First-principles data

Q: What does r2SCAN give for LaAuIn2 (I4/mmm)?
A: The ρλ figure of merit along the worst transport axis is 24.0 ×10⁻¹⁶ Ω m².

Task: estimate the r2SCAN+rVV10 result for SrPtSb (P63/mmc).
Answer: ρλ figure of merit along the worst transport axis 51.1 ×10⁻¹⁶ Ω m²